Li7Nb8O24 in P1
functional: DFT-r2SCAN
elastic constant (C45): 2.7 GPa
elastic constant (C46): 0.3 GPa
elastic constant (C56): -4.1 GPa

SrCo2Ga in R-3m
functional: DFT-r2SCAN
reflectance (450 nm): 48 %
reflectance (550 nm): 48 %
reflectance (633 nm): 49 %
reflectance (650 nm): 50 %

ZrN (100) (Fm-3m) on Rh2P (111) (Fm-3m)
functional: r2SCAN+rVV10
work of separation: 2.75 J/m²
shortest distance across: 2.10 Å
contact potential: -2.46 eV

Ca2BN2F in Pnma, orthorhombic
functional: DFT-r2SCAN
field gradient Vzz (B): -3.48 ×10²¹ V/m²
field gradient's asymmetry (B): 0.01
quadrupole coupling size (B): 3.42 MHz
highest NQR line (B): 1.71 MHz
field gradient Vzz (F): 0.60 ×10²¹ V/m²
field gradient's asymmetry (F): 0.51

interface of AlAs0.3125Sb0.6875 with In0.625Ga0.375As, coherently strained to (110)-oriented InP
functional: HSE06+SOC
electron barrier from the first layer into the second: -0.790 eV
hole barrier from the first layer into the second: 0.163 eV
calculated first layer's gap: 1.180 eV
calculated second layer's gap: 0.553 eV

tellurium dioxide in C2/c, monoclinic, at 600 kelvin
functional: r2SCAN+rVV10
cubic forces at classical thermal displacements percent of harmonic: 18
four phonon percent of heat carrying phonons scattering: 16
tunnelling percent of conductivity: 8

Cd(CH4N2S)2(SCN)2·2H2O in P-1, triclinic, conduction-band electrons
functional: HSE06+SOC
Seebeck coefficient at 900 K (doping 1e+18 per cm³): -737 μV/K
Seebeck coefficient at 900 K (doping 1e+19 per cm³): -538 μV/K
Seebeck coefficient at 900 K (doping 1e+20 per cm³): -339 μV/K
Seebeck coefficient at 900 K (doping 1e+21 per cm³): -133 μV/K

barite-type europium(II) sulfate
functional: DFT-r2SCAN
net moment: 1.2 μB per atom

AsP4 in Cmc21, orthorhombic
functional: HSEsol
electronic permittivity: 7.21
lowest optical vibration at Γ: 25 cm⁻¹
highest vibration at Γ, with the longitudinal shift: 499 cm⁻¹

amorphous Ta0.6Al0.4O2.1/4H-SiC
functional: dielectric-dependent PBE0
remark: a learned potential made the glass
calculated insulator gap: 6.37 eV

Hf3Ni7As4 in C2/m, monoclinic
functional: DFT-r2SCAN
states at the Fermi level: 0.44 per eV per atom

Na4PbGe2S6 in C2, monoclinic
functional: r2SCAN+SOC
valence spin splitting: 2 meV
conduction spin splitting: 420 meV